| compound | symmetry | case | method | remark | result |
|---|---|---|---|---|---|
| SrCuAs | - | (11-20)-cut slab, thickness t ≈ 8 Å (ordered-cell indices), Bi substitution at the outermost As sites | BLYP | - | electronic DOS in a window of about ±0.2 eV centered on the Fermi energy 0.389 states/eV per atom |
| Hf4SnC2As | P-6m2, no. 187 | - | HSE06 | - | electronic DOS in a window of about ±0.2 eV centered on the Fermi energy 0.209 states/eV per atom |
| BAlNP | Pmc21, no. 26 | - | PBEsol | - | electronic DOS in a window of about ±0.2 eV centered on the Fermi energy 0.205 states/eV per atom |
| Ti6In2N | P-3m1, no. 164 | under 4.5 GPa | r2SCAN+SOC | - | electronic DOS in a window of about ±0.2 eV centered on the Fermi energy 1.041 states/eV per atom |
| FeNi3B2 | Fmm2, no. 42 | - | optB88-vdW | not the ground state | electronic DOS in a window of about ±0.2 eV centered on the Fermi energy 0.791 states/eV per atom; spin polarization near EF -28.67 %; largest local magnetic moment (spin contribution) 1.946 μ_B |
| D022 tantalum trialuminide | - | - | HSE06 | - | electronic DOS in a window of about ±0.2 eV centered on the Fermi energy 0.108 states/eV per atom |
| ordered SnSi1.5Ge0.5C2 | P3m1, no. 156 | +1% strain applied along the [11-20] axis | LDA | - | electronic DOS in a window of about ±0.2 eV centered on the Fermi energy 0.102 states/eV per atom |
| CaAg2GeS4 | I-42m, no. 121 | -1.5% strain applied along the [001] axis | vdW-DF3-opt1 | - | electronic DOS in a window of about ±0.2 eV centered on the Fermi energy 0.016 states/eV per atom |
| Sc2Cu2Sn(100) slab | P4/mbm, no. 127 | 3.5 Å thick film | LDA | - | electronic DOS in a window of about ±0.2 eV centered on the Fermi energy 1.012 states/eV per atom |
| TaTi2Si3 | P2/m, no. 10 | - | r2SCAN+SOC | - | electronic DOS in a window of about ±0.2 eV centered on the Fermi energy 0.545 states/eV per atom |
| NaBe4Bi3 | R-3m, no. 166 | - | SCAN+rVV10 | - | electronic DOS in a window of about ±0.2 eV centered on the Fermi energy 0.123 states/eV per atom |
| NiAl2Cu3 | Pmmm, no. 47 | - | PBEsol+SOC | - | electronic DOS in a window of about ±0.2 eV centered on the Fermi energy 0.295 states/eV per atom |
| La3AlS | Pm-3m, no. 221 | - | LDA | - | electronic DOS in a window of about ±0.2 eV centered on the Fermi energy 0.639 states/eV per atom; G_VRH 27.87 GPa; VRH Young's modulus 72.40 GPa; single-crystal elastic constant C11 154.2 GPa; single-crystal elastic constant C12 13.00 GPa; single-crystal elastic constant C44 13.20 GPa |
| CrAl3 | I4/mmm, no. 139 | -2% strain applied along the [001] axis | HSE06 | not the ground state | electronic DOS in a window of about ±0.2 eV centered on the Fermi energy 0.238 states/eV per atom; spin polarization near EF -31.73 %; largest local magnetic moment (spin contribution) 3.124 μ_B |
| Ni2CuIn2(10-10) slab | P-3m1, no. 164 | 3.6 Å thick film | PBEsol | doubtful | electronic DOS in a window of about ±0.2 eV centered on the Fermi energy 0.877 states/eV per atom |
| Hf6PtAl2 | P-62m, no. 189 | +0.8% strain applied along the [1-100] axis | WC | - | electronic DOS in a window of about ±0.2 eV centered on the Fermi energy 0.875 states/eV per atom |
| HfV2WN2 | P4mm, no. 99 | - | r2SCAN | - | electronic DOS in a window of about ±0.2 eV centered on the Fermi energy 0.529 states/eV per atom |
| ordered PbGe0.25Sn0.75 | Cmm2, no. 35 | +1.2% strain applied along the [001] axis | r2SCAN+SOC | - | electronic DOS in a window of about ±0.2 eV centered on the Fermi energy 0.145 states/eV per atom; E(ε) − E(0) 0.483 meV atom⁻¹; uniaxial stress σ (positive in tension) 0.362 GPa |
| CuAl5 | P-62m, no. 189 | - | r2SCAN+rVV10 | - | electronic DOS in a window of about ±0.2 eV centered on the Fermi energy 0.372 states/eV per atom |
| CrMn2Co | Fm-3m | +2.4% biaxial strain in the (110) plane | LDA | doubtful | electronic DOS in a window of about ±0.2 eV centered on the Fermi energy 0.575 states/eV per atom; average electron speed at the Fermi level 2.743 10⁵ m/s; spin polarization near EF 31.64 %; largest local magnetic moment (spin contribution) 2.094 μ_B; MCA energy (positive for easy-axis anisotropy) -0.005 meV atom⁻¹; magnetocrystalline anisotropy constant K (K > 0 for an easy axis) -0.076 MJ/m³ |
| Ba8Ca(101) slab | I4/mmm, no. 139 | 11.2 Å thick film | r2SCAN | - | electronic DOS in a window of about ±0.2 eV centered on the Fermi energy 1.815 states/eV per atom |
| IrCu4Ag | P3m1 | +3% uniaxial strain along [11-20] | r2SCAN | doubtful: the average over energy may be far from the value at the Fermi level itself, and can even change the other way | electronic DOS in a window of about ±0.2 eV centered on the Fermi energy 0.516 states/eV per atom |
| PtI2Br2 | P2/m, no. 10 | - | LDA (VWN) | - | electronic DOS in a window of about ±0.2 eV centered on the Fermi energy 0.668 states/eV per atom |
| B1 yttrium monoselenide | - | +1.6% strain applied along the [001] axis | HSE06 | - | electronic DOS in a window of about ±0.2 eV centered on the Fermi energy 0.451 states/eV per atom; average electron speed at the Fermi level 9.211 10⁵ m/s; E(ε) − E(0) 3.306 meV atom⁻¹; uniaxial stress σ (positive in tension) 2.840 GPa |